Na2UNp2Se6 (C2/m) by r2SCAN+rVV10 -> site-projected magnetic moment of U 2.16 Bohr magnetons, site-projected magnetic moment of Np 3.65 Bohr magnetons
ilmenite-type zinc metatitanate (R-3), Ti-on-Zn antisite defect (TiZn) by r2SCAN with HSE06 band edges (remark: further charges may be stable) -> spectral width of the emission at T = 300 K (h⁺ capture, initial q = +1) 0.54 eV
WH (P63/mmc), -3% biaxial strain in the (0001) plane by PBEsol -> mean density of states in a window of roughly ±0.2 eV centred on E_F 0.359 states/eV per atom, avg. Fermi velocity v_F 4.966 10⁵ m/s, E_strain 31.35 meV/atom, average of the two in-plane principal stresses (tension taken as positive) -19.95 GPa
Mn2CoPd9 (I4/mmm), I4/mmm-ordered, unlike-pair fraction 56% by EV93 -> mean density of states in a window of roughly ±0.4 eV centred on E_F 0.926 states/eV per atom, near-E_F spin polarization -28.29 %, maximum spin magnetic moment on a single atom 3.929 Bohr magnetons